Calculated properties

At the DFT (r2SCAN) level, Ba3(SeO3)2Br2 (space group C2/c) shows an electrons per atom (filled shells, O 2p) of 5.1 and a band centre from the valence band top (filled shells, O 2p) of -2.33 eV.

According to DFT (r2SCAN), AlCmO3 (space group R-3c) has a rms displacement along one axis at 0 K (Al) of 0.041 Å, a rms displacement along one axis at 0 K (Cm) of 0.029 Å and a rms displacement along one axis at 0 K (O) of 0.054 Å.

At the DFT (r2SCAN) level, In2Zr5Si2 (space group Cmce, no. 64) shows an interband ε2 (0.5 eV) of 52, an interband ε2 (0.75 eV) of 42, an interband ε2 (1 eV) of 34, an interband ε2 (1.25 eV) of 24, an interband ε2 (1.5 eV) of 23 and an interband ε2 (2 eV) of 20.

At the r2SCAN + SOC level, CaAlPO (space group Pmc21) shows a valence spin splitting of 23 meV and a conduction spin splitting of 0.00 meV.

At the hybrid DFT (HSE06) level, Re2O13S2 (space group Pbcm, no. 57) shows a calculated band gap of 3.7 eV.

At the PET-MAD-S 1.6 (machine-learned potential) level, CSi9 (space group R3m, no. 160) shows a bulk modulus of 99 GPa.

According to DFT (r2SCAN), 2H delafossite silver aluminum oxide has a lowest optical phonon at the zone centre (negative if imaginary) of 47.42 cm⁻¹, a mean lattice thermal conductivity at 300 K of 44.01 W/(m K), a lattice thermal conductivity across the c axis at 300 K of 47.30 W/(m K), a lattice thermal conductivity along the c axis at 300 K of 37.43 W/(m K) and a mean lattice thermal conductivity at 300 K with a single isotope of each element of 44.59 W/(m K).

According to hybrid DFT (HSE06), BaGa5 (space group P6/mmm) has a lowest optical phonon at the zone centre (negative if imaginary) of 58.99 cm⁻¹.

According to DFT (PBEsol), In3AgNiRh (space group Amm2, no. 38) (biaxially strained by +1% in the (001) plane) (remark: doubtful) has an energy relative to the unstrained cell of 1.932 meV/atom.

According to DFT (r2SCAN), Fe2O5Te (space group P2_1/c, no. 14) has a mean field temperature of 711 K, a Curie Weiss temperature of -787 K, a magnon bandwidth of 93 meV and a slowest magnon speed of 11 km/s.

At the DFT (r2SCAN) level, Na2Ge2S5 (space group Cmcm) shows a mean on site force constant (Na) of 18 N/m, a mean on site force constant (Ge) of 277 N/m and a mean on site force constant (S) of 137 N/m.

According to DFT (r2SCAN), Ca3BaO4 (space group Pm-3m, no. 221) (keeping the SrCa3O4 lattice) (remark: doubtful: two programs disagree under PBEsol) has a bulk modulus of 141 GPa.

At the r2SCAN+rVV10 level, PdCsI2Br6 (space group C2, no. 5) shows an energy above hull of 104 meV/atom, a cohesive energy of 2.23 eV/atom, a density of 3.94 g/cm³ and a formation energy with spin-orbit coupling of -0.527 eV/atom.

According to DFT (r2SCAN), Ag5(SeO4)F2 (space group Amm2) has a daylight through a 10 nm film of 92 %, a width of hyperbolic range of 0.48 eV and a mean interband ε2 from 800 to 2500 nm of 1.7.

At the DFT (PBEsol) level, Cu2VMoGe4 (space group P4mm, no. 99) shows a formation energy of -0.1 eV per atom.

At the DFT (r2SCAN) level, OsYb2NaO6 (space group Pmn2_1, no. 31) shows a sizes of spin moments (with spin-orbit coupling, Yb) of 0.72 μB, a sizes of spin moments (with spin-orbit coupling, Os) of 1.19 μB and a net spin moment (with spin-orbit coupling) of 1.09 μB per formula unit.